Calculated properties

Formula; Space group; Theory; Result
LaCuGe₂; Cmcm, orthorhombic; GGA-PBEsol; "resistivity anisotropy ρ_max/ρ_min 2.14; phonon-limited electrical resistivity at 300 K in the lowest-resistivity direction 28.88 μΩ-cm; resistivity of a square wire of width 8 nm at 300 K 59.3 μΩ-cm; Drude relaxation time at 300 K 12.1 fs; ħω_p (PBEsol) 3.38 eV; ρ_ph(77 K) from Ziman's resistivity formula 6.74 μΩ-cm"
LaNi; Cmcm, orthorhombic; GGA-PBEsol; "resistivity anisotropy ρ_max/ρ_min 2.36; phonon-limited electrical resistivity at 300 K in the lowest-resistivity direction 25.58 μΩ-cm; resistivity of a square wire of width 8 nm at 300 K 33.0 μΩ-cm"
Ag₆CdSb; Pmm2, orthorhombic; GGA-PBEsol; "resistivity anisotropy ρ_max/ρ_min 1.73; phonon-limited electrical resistivity at 300 K in the lowest-resistivity direction 7.49 μΩ-cm; resistivity of a square wire of width 8 nm at 300 K 17.2 μΩ-cm; Drude relaxation time at 300 K 13.2 fs; ħω_p (PBEsol) 6.12 eV; ρ_ph(77 K) from Ziman's resistivity formula 2.07 μΩ-cm"
TaSiAs; P4/nmm, tetragonal; GGA-PBEsol; "resistivity anisotropy ρ_max/ρ_min 1.16; phonon-limited electrical resistivity at 300 K in the lowest-resistivity direction 34.32 μΩ-cm; resistivity of a square wire of width 8 nm at 300 K 54.3 μΩ-cm; Drude relaxation time at 300 K 17.6 fs; ħω_p (PBEsol) 2.71 eV; ρ_ph(77 K) from Ziman's resistivity formula 5.21 μΩ-cm"
Sc₂Os; I4/mmm, tetragonal; GGA-PBEsol; "resistivity anisotropy ρ_max/ρ_min 3.67; phonon-limited electrical resistivity at 300 K in the lowest-resistivity direction 8.53 μΩ-cm; resistivity of a square wire of width 8 nm at 300 K 20.5 μΩ-cm"